DFT results

With vdW-DF3-opt1, we obtain for hexagonal indium selenide bromide (InSeBr) [P6_3mc] a unit-cell volume (Z = 2) of 167.4 Å³. With rSCAN, we obtain for hexagonal AlPtCa [P-62m] a volume of the unit cell (9 atoms) of 177.1 Å³. Calculations on tetragonal AuBO2 [I-42d] with MACE-MPA-0 (machine-learned potential) yield a cell volume V (Z = 4) of 162.7 Å³. With SevenNet-l3i5 (machine-learned potential), we obtain for tetragonal HoNaRb2F6 [I4/m] a unit-cell volume (Z = 2) of 361.7 Å³. With r²SCAN+U, we obtain for triclinic V6Cd2Mg3Cu3PbO24 [P1] a unit cell volume of 505.0 Å³ and a number of atoms in the cell of 39. With HSE, we obtain for BeCd2SSe2 [Imm2] a unit cell volume (12 atoms) of 280.5 Å³. With MACE-MPA-0 (machine-learned potential), we obtain for tetragonal Al2Nb2Zr [P4/mbm] a conventional cell volume of 179.5 Å³ and a number of formula units Z of 2. Calculations on TaNb2C3 [R32] with PET-MAD-S 1.6 (machine-learned potential) yield a unit-cell volume (hexagonal axes, Z = 3) of 209.7 Å³. With GGA-PBE, we obtain for monoclinic GaCuCd4O6 [P2/m] a volume of the unit cell (12 atoms) of 148.1 Å³. Calculations on orthorhombic Zn2CuSi [Pmm2] with LDA yield a unit-cell volume (4 atoms) of 52.68 Å³ and a volume per atom of 13.17 Å³. Calculations on cubic MoCaBa2O6 [Fm-3m] with GGA-PBE yield a unit cell volume (Z = 4) of 604.6 Å³ and a volume per atom of 15.11 Å³. With HSE, we obtain for tetragonal lead (Pb) [I4/mmm] a volume of the conventional unit cell (2 atoms) of 61.77 Å³. With r²SCAN, we obtain for Rb2PdCl4 [P4/mmm] a cell volume of 227.9 Å³ and a number of formula units Z of 1. Calculations on tetragonal AgSrTeF [P4/nmm] with r²SCAN+rVV10 yield a unit cell volume of 178.2 Å³, a number of formula units Z of 2 and a volume per atom of 22.27 Å³. Calculations on trigonal ordered CdSe0.5Te0.5 [P3m1] with PET-MAD-S 1.6 (machine-learned potential) yield a cell volume V of 383.3 Å³ and a number of atoms in the cell of 12. Calculations on NaAsF6 [Fm-3m] with r²SCAN+rVV10 yield a unit cell volume of 500.8 Å³ and a number of atoms in the cell of 32.